* Ba2AuZn6Al (space group C2/m): r2SCAN meta-GGA occupation n_5p per Ba atom 6.0, occupied Ba 5p band center relative to the Fermi level -14.07 eV, occupation n_5d per Au atom 9.8, occupied Au 5d band center relative to the Fermi level -4.97 eV, occupation n_3d per Zn atom 10, occupied Zn 3d band center relative to the Fermi level -7.54 eV
* Ag2Zn(CO3)2 (space group R-3), T/K = 300: r2SCAN meta-GGA median free path of the heat carriers 5.0 nm, median v_g of heat-carrying phonons 2.0 km/s, median heat-carrier lifetime 2.4 ps
* delafossite LaCuO2, hydrogen interstitial (H_i): r²SCAN with HSE06 band edges (remark: further charges may be stable) E_ZPL (hole capture, initial charge 0) 1.98 eV, relaxation energy for hole capture in charge state 0 1.03 eV, emission peak energy for radiative hole capture in charge state 0 0.95 eV, photoluminescence linewidth at 300 K for recombination of a valence-band hole with the defect in charge state 0 0.57 eV
* La6NiGe2 (space group P-62m): r2SCAN meta-GGA Re ε_r at 633 nm wavelength -1.8, absorptive part ε_2 of the complex permittivity for 633 nm light 19
* Pm-3m HfRu(110) on P-62m Pd2Ge(10-10): r²SCAN+rVV10 W_sep 3.69 J/m2, minimum atom–atom distance between film and substrate 2.51 angstrom, interfacial contact potential -0.0773 eV
* Ti3GaB (space group Pm-3m): r2SCAN meta-GGA mean atomic volume 15.2 A^3/atom
* L10 MnPd (space group P4/mmm): r2SCAN meta-GGA one-dimensional r.m.s. amplitude of vibration of manganese atoms at 298 K 0.073 angstrom, one-dimensional r.m.s. amplitude of vibration of palladium atoms at 298 K 0.069 angstrom
* BiFeSbO6 (space group P312), T/K = 300: r²SCAN+U third-order force as a percentage of the second-order force for classical thermal displacements 16, % of heat-carrying phonon scattering from 4ph processes 4, wave-like tunneling share of κ_L in percent 4